Computed values

Formula	Space group	Case	Method	Remark	Result
CaGeSiO5	C2/c	point defect Fe_Ge	r²SCAN with HSE06 band edges	further charges may be stable	ZPL energy for electron capture by the 0 charge state 3.25 eV; relaxation energy for electron capture in charge state 0 1.05 eV; mean phonon energy of the q → q − 1 electron-capture transition with q = 0 97 meV; S (Huang–Rhys, lower bound) for e⁻ capture at q = 0 10.8; classical electron capture barrier for charge state 0 1.16 eV; Eem (radiative e⁻ capture, initial charge 0) 2.20 eV
GeNb2O6	Cc	-	DFT (r2SCAN)	without LO-TO splitting	highest-frequency Γ mode without LO–TO splitting 911 cm-1
Cu5NiCl12	C2/m	-	r²SCAN+U+rVV10	-	maximum sphere-projected spin moment 1.66 Bohr magnetons
Sr2ScGaS5	Cmc21	F on S's site, site 4a at 0 0.35 0.68, in the growth that favours it most	r²SCAN with HSE06 band edges	further charges may be stable	midgap formation energy 0.39 eV
MoSe2(0001) [P6_3/mmc] covered by LaBr3(10-10) [P6_3/m]	-	-	r²SCAN+rVV10 with HSE06 band edges	-	hole barrier from LaBr3 into MoSe2 -2.25 eV; electron barrier from MoSe2 into LaBr3 0.752 eV
Ba2CaPt	Pnna	-	DFT (r2SCAN)	-	Ba-5d N(EF) per eV per Ba atom 0.47; Ca-3d N(EF) per eV per Ca atom 0.20; Pt-5d N(EF) per eV per Pt atom 0.025
La2Ni2Sn3	Cmcm	-	DFT (r2SCAN)	-	interband contribution to ε2 at 3 eV 14; interband contribution to ε2 at 5 eV 8.7
Ca3SbBO3	P6_3/mmc	point defect O_Sb	r²SCAN with HSE06 band edges	-	ZPL energy for electron capture by the +1 charge state 1.51 eV; relaxation energy for electron capture in charge state +1 0.68 eV; mean phonon energy of the q → q − 1 electron-capture transition with q = +1 39 meV; S (Huang–Rhys, lower bound) for e⁻ capture at q = +1 17.2; classical electron capture barrier for charge state +1 0.25 eV; Eem (radiative e⁻ capture, initial charge +1) 0.83 eV
C12H10N2NiO4	C2/c	-	r²SCAN+rVV10	-	electron effective mass along a direction 27° from [10−1] 2.1 mₑ; electron effective mass along [010] 2.2 mₑ; me* along [101] 2.3 mₑ
HfTi4Ru	C2/m	-	DFT (r2SCAN)	-	L* value 80; CIELAB a* (+ red, − green) -2; CIELAB b* 1; chroma in the CIE L*a*b* colour space 2
K2NaGaSb2	Ibam	-	r²SCAN+rVV10	-	average K Bader charge 0.76 e; average Na Bader charge 0.78 e; average Ga Bader charge 0.29 e; average Sb Bader charge -1.29 e
TiNb2S2Se4	P3m1	-	rMS-RPBEl	-	calculated E_gap 0.0 eV
VIrAl2	Fm-3m	(110) surface, 6.4 Å film	DFT-PBEsol	-	avg. NN distance rNN 2.581 angstrom; distance between the top and bottom atomic planes of the slab 4.446 angstrom; minimum distance between any two atoms 2.520 angstrom
Ce2Np2S7	Imm2	-	hybrid DFT (HSE06)	-	calculated E_gap 0.8 eV
Pnma Ni2Si(001) on P63/mmc K3Sb(10-11)	-	-	r²SCAN+rVV10	this method failed a lab check: work of separation	separation work 1.19 J/m2
Hf2NbO6	P2_1/c	-	DFT (r2SCAN)	-	ρ 8.68 g/cc; signed distance to the hull of all other phases (positive above) 19 meV per atom; cohesive energy of the solid 7.47 eV atom⁻¹